CoY₂LaSr (P4/mmm) by r2SCAN -> DOS at the Fermi level 0.81 per eV per atom
CSe₂ (Pbcn) by HSE06+BSE -> ground-state direct-exciton binding energy 1.390 eV
Ni₂Ti (Fd3̄m), +1.6% strain along the [001] axis, no transverse cell relaxation by PBEsol -> lowest Γ-point phonon frequency excluding acoustic modes (imaginary reported as negative) -38.10 cm⁻¹
Zn17Ga2 (R-3m) by r2SCAN -> reflectance at 450 nm 85 %, reflectance at 550 nm 84 %, reflectance at 633 nm 82 %, reflectance at 650 nm 83 %
Ba2TiO4 (I4/mmm) by r2SCAN -> average electron effective mass 0.74 m_e
Y6BiO12 (R-3), -4.5% biaxial strain in the (11-20) plane, other dimensions held by vdW-DF2 -> average DOS within approximately ±0.4 eV of the Fermi level 0.488 states/eV per atom
Mg₃GeN (Pm3̄m) by r2SCAN -> magnetization M 0.04 μB per atom
amorphous Nb55Si45 oxide by r2SCAN+rVV10 (remark: a learned potential made the glass; the cells have voids) -> glass-limit thermal conductivity at 300 K from Cahill's formula 0.83 W m-1 K-1, glass-limit thermal conductivity from Cahill's formula for T ≫ Θ_D 0.91 W m-1 K-1, compressional wave velocity 4.67 km s⁻¹, shear wave speed 2.72 km s⁻¹
ScInAl2N4 (C2/m) by r2SCAN -> average electron effective mass 0.61 m_e
ferroelectric TaLiO₃, free holes by PBEsol on HSE06 bands+SOC -> ħω_max 111 meV
SnAgNd (P6₃mc) by HSE06 (remark: 4f levels left out) -> computed electronic band gap 0.00 eV
TiNaCsBr₆ (P312) by r2SCAN+rVV10 shifted to the HSE06 gap -> long-wavelength index of refraction 1.86, ε_inf 3.45, index of refraction at 589 nm 1.99, optical anisotropy Δn in the long-wavelength limit 0.010, double refraction for 589 nm light 0.029, Abbe's number 6.7
Bi2SbTe3 (P-3m1), (0001) surface, ending in Te over Bi, Te, Bi, Te and Sb by r2SCAN+rVV10 -> cleavage energy 19.4 meV/Å², isotropic part of the surface stress tensor (positive for tension) 0.2 N/m
Al₆GaZn₂ (C2/m) by r2SCAN -> DOS at the Fermi level 0.36 per eV per atom
Hf₅Ge₂Si₂ (Cmce) by r2SCAN -> average volume per atom 18.5 Å^3/atom
MoTa₂Ba₃O₉ (P3̄m1) by HSE06 -> computed single-spin-channel band gap 2.27 eV
In4NP3 (Amm2) by GFN1-xTB (tight binding) -> lowest Γ-point phonon frequency excluding acoustic modes (imaginary reported as negative) 39.87 cm⁻¹
ZnSe (R3m), free holes by HSE06+SOC -> S (300 K, doping 1e+18 cm⁻³) 482 μV K⁻¹, S (300 K, doping 1e+19 cm⁻³) 292 μV K⁻¹, S (300 K, doping 1e+20 cm⁻³) 129 μV K⁻¹, S (300 K, doping 1e+21 cm⁻³) 34 μV K⁻¹
Zn₄SSe₃ (P3m1) by PBEsol -> lowest Γ-point phonon frequency excluding acoustic modes (imaginary reported as negative) 43.07 cm⁻¹, orientationally averaged electronic relative permittivity ε_r,∞ 6.941, direction-averaged n(0) 2.635
Co₃(PO₄)₂·H₂O (P2₁/c) by r2SCAN+U -> bulk modulus B 73 GPa
SiH₂ (P2₁/m) by r2SCAN+rVV10 -> average on-site force constant of Si 339 N/m, average on-site force constant of H 109 N/m
PbO (Fmm2) by r2SCAN+rVV10 shifted to the HSE06 gap -> direct absorption edge (α = 1 μm⁻¹) 2.98 eV, computed absorption onset energy minus bandgap 0.27 eV, direct absorption edge (α = 10 μm⁻¹) 3.46 eV, α_dir(589 nm) 0.00 per μm, photovoltaic efficiency limit of a 0.5 μm film from direct optical transitions 4.3 %
BaK₆Cl₈ (Fm3̄m) by r2SCAN+rVV10 -> average QTAIM atomic volume of K 21.7 Å³, average QTAIM atomic volume of Ba 26.5 Å³, average QTAIM atomic volume of Cl 39.2 Å³
MnCsO₆At (P312), neutral cesium self-interstitial, 27-atom simulation cell, with respect to the elemental phases by PBEsol -> defect formation enthalpy ΔH_f -2.52 eV